First-principles data

Calculations on Sn2Nb5Ti [P-4m2] with r²SCAN yield a conventional cell volume (8 atoms) of 148.4 Å³.
With LAK, we obtain for Hf4GeC2P [P-6m2] a cell volume V of 126.4 Å³ and a number of formula units Z of 1.
Calculations on BiCaLi [Pnma] with r²SCAN yield a volume of the conventional unit cell (12 atoms) of 312.3 Å³ and a volume per atom of 26.02 Å³.
Calculations on ScInGa2O6 [R3] with PBEsol yield a volume of the conventional unit cell (hexagonal axes, 30 atoms) of 328.1 Å³.
Calculations on AlLa5Te4 [I4/m] with r²SCAN yield a volume of the unit cell of 686.2 Å³ and a number of formula units Z of 2.
With PBEsol, we obtain for Ag2CdThTe4 [P2/m] a unit cell volume of 222.7 Å³ and a number of formula units Z of 1.
With r2SCAN+rVV10, we obtain for SnCdCs2Te4 [C2/c] a volume of the conventional unit cell of 2743 Å³ and a number of formula units Z of 8.
With r²SCAN, we obtain for Ca2CuNiN2 [Pmmm] a volume of the unit cell of 89.22 Å³, a number of atoms in the cell of 6 and a volume per atom of 14.87 Å³.
With r²SCAN, we obtain for Rh4Tc [R-3m] a unit-cell volume (hexagonal axes) of 207.0 Å³ and a number of formula units Z of 3.
Calculations on Cs2SiOSe2 [C2/m] with r2SCAN+rVV10 yield a unit-cell volume of 782.4 Å³ and a number of formula units Z of 4.
Calculations on Rh2Co3Fe3 [P4/mmm] with r²SCAN yield a unit cell volume of 98.40 Å³, a number of formula units Z of 1 and a volume per atom of 12.30 Å³.
Calculations on Zn2TlLiS4 [I-42m] with r2SCAN+rVV10 yield a volume of the conventional unit cell of 337.6 Å³ and a number of atoms in the cell of 16.
Calculations on WZr3N6 [Cmc2_1] with PBEsol yield a volume of the conventional unit cell of 489.3 Å³ and a number of formula units Z of 4.
Calculations on Li3Mg4Al2 [P-3m1] with r²SCAN yield a unit-cell volume of 171.5 Å³ and a number of formula units Z of 1.
Calculations on Ti5Cu3 [Im-3m] with PBEsol yield a unit cell volume of 230.6 Å³, a number of formula units Z of 2 and a volume per atom of 14.41 Å³.
With r2SCAN+D3(BJ), we obtain for fcc Xe [Fm-3m] a unit cell volume of 245.2 Å³ and a number of atoms in the cell of 4.
Calculations on Ge4SSe2Te [R3m] with PET-MAD-S 1.6 (machine-learned potential) yield a cell volume V (hexagonal axes, 24 atoms) of 579.1 Å³ and a volume per atom of 24.13 Å³.
Calculations on AgGa3As2Se2 [P-4m2] with r2SCAN+D3(BJ)-ATM yield a volume of the unit cell of 188.6 Å³ and a number of atoms in the cell of 8.
With PET-MAD-S 1.6 (machine-learned potential), we obtain for CuAg3Sb4S8 [Pm] a volume of the unit cell of 370.5 Å³ and a number of formula units Z of 1.
With r²SCAN, we obtain for Rh6Ti2B [Fm-3m] a volume of the conventional unit cell (Z = 4) of 481.0 Å³.
Calculations on BaCu4S3 [Cmcm] with PBE yield a unit cell volume (32 atoms) of 585.6 Å³ and a volume per atom of 18.30 Å³.
With PET-MAD-S 1.6 (machine-learned potential), we obtain for matlockite-type BaFI [P4/nmm] a unit cell volume of 175.4 Å³ and a number of atoms in the cell of 6.
Calculations on In3AlSb2As2 [R3m] with HSE06 yield a volume of the unit cell (hexagonal axes) of 724.6 Å³, a number of atoms in the cell of 24 and a volume per atom of 30.19 Å³.
With r²SCAN, we obtain for Ta2Hf2O9 [C2/c] a volume of the conventional unit cell of 639.1 Å³, a number of formula units Z of 4 and a volume per atom of 12.29 Å³.
With vdW-DF3-opt1, we obtain for SnInO3 [P-31m] a conventional cell volume of 170.7 Å³, a number of atoms in the cell of 10 and a volume per atom of 17.07 Å³.
With PBEsol, we obtain for SnMn2V [Fm-3m] (remark: doubtful) a cell volume V (Z = 4) of 209.7 Å³.
Calculations on NiYGe3 [Cmmm] with r2SCAN0 yield a volume of the unit cell (20 atoms) of 350.0 Å³.
Calculations on Ga2Nb2Hf [P4/mbm] with r2SCAN+SOC yield a unit-cell volume (10 atoms) of 174.0 Å³ and a volume per atom of 17.40 Å³.
With r2SCANh, we obtain for Cd7Si8SbAs4P12 [P1] a cell volume V of 703.4 Å³, a number of formula units Z of 1 and a volume per atom of 21.98 Å³.
With PBEsol, we obtain for Al6V3Hf3C10 [P-3m1] a cell volume of 237.7 Å³ and a number of atoms in the cell of 22.
With PBEsol, we obtain for PtLaGeSi [Cmcm] a unit cell volume of 317.8 Å³, a number of formula units Z of 4 and a volume per atom of 19.86 Å³.
Calculations on Sn3Mg5Li [Imm2] with PBE yield a conventional cell volume (Z = 2) of 468.9 Å³ and a volume per atom of 26.05 Å³.